First-principles data

[optB86b-vdW] TiW7 [R-3m]: density = 17.55 g/cm³, energy above competing phases = 6 meV/atom, states at Fermi level = 0.45 per eV per atom
[DFT (r2SCAN)] Na3BiO3 [I-43m]: density = 4.88 g/cm³, energy above competing phases = -78 meV/atom, cohesive energy = 3.57 eV/atom
[r²SCAN+U+rVV10] WSeF2 [P2/m, #10]: density = 5.56 g/cm³, energy above competing phases = 314 meV/atom
[DFT (r2SCAN)] LaVAl2 [R-3m, #166]: density = 4.80 g/cm³, energy above competing phases = 82 meV/atom, cohesive energy = 4.31 eV/atom, states at Fermi level = 0.61 per eV per atom
[r²SCAN+rVV10] amorphous Ge24Sb38Se38 (remark: a learned potential made the glass): density = 5.32 g/cm³
[hybrid DFT (HSE06)] Rb2CuRhF6 [Fm-3m, #225]: density = 4.964 g/cm³, mean distance to the nearest neighbour = 2.220 Å, lattice constant a = 8.453 Å, mean distance from the Cu site to its 6 nearest neighbours = 2.228 Å
[r²SCAN+rVV10] LaCu2Ga2 [P4/nmm, #129]: density = 7.45 g/cm³, energy above competing phases = 15 meV/atom, cohesive energy = 4.19 eV/atom, states at Fermi level = 0.58 per eV per atom
[DFT (r2SCAN)] B3 CaS: density = 1.93 g/cm³, energy above competing phases = 320 meV/atom, cohesive energy = 4.66 eV/atom [expt.: CaS (NaCl type, Fm-3m): density 2.594 g/cm³ (powder, 299 K, X-ray diffraction); CaS (rock-salt, Fm-3m): cohesive energy 4.85 eV per atom]
[DFT (r2SCAN)] TiCu3Si3 [C2/m, #12]: density = 5.89 g/cm³, energy above competing phases = 42 meV/atom, cohesive energy = 4.57 eV/atom, states at Fermi level = 0.27 per eV per atom
[r²SCAN+rVV10] BaHgGeS4 [Ama2, #40]: density = 4.83 g/cm³
[DFT (r2SCAN)] RbK3AuICl2 [Pm, #6]: density = 3.333 g/cm³, mean distance to the nearest neighbour = 3.245 Å, lattice constant a = 8.116 Å, lattice constant b = 4.698 Å, lattice constant c = 8.247 Å, β of the conventional cell = 108.8 °
[DFT (r2SCAN)] Sc3Fe7B2 [R-3m, #166]: density = 5.96 g/cm³, energy above competing phases = 49 meV/atom, cohesive energy = 5.02 eV/atom, states at Fermi level = 0.37 per eV per atom
[DFT (r2SCAN)] half-Heusler TiRhSb [F-43m]: density = 7.96 g/cm³, energy above competing phases = -271 meV/atom, cohesive energy = 5.16 eV/atom
[hybrid DFT (HSE06)] YIn3Ge4O14 [R-3m, #166]: density = 6.748 g/cm³, mean distance to the nearest neighbour = 1.944 Å, lattice constant a = 6.880 Å, lattice constant c = 17.07 Å, mean distance from the Y site to its 2 nearest neighbours = 2.217 Å
[r²SCAN+rVV10] amorphous Si0.7W0.15Zr0.15O2.15 (remark: a learned potential made the glass): density = 3.465 g/cm³, Young's modulus = 67.327 GPa, mean coordination of the cations = 4.368, mean bond length = 1.739 Å, formation energy = -2.895 eV/atom
[r²SCAN+rVV10] KLaAuAs [P4/mmm, #123]: density = 6.04 g/cm³, energy above competing phases = 238 meV/atom, cohesive energy = 3.82 eV/atom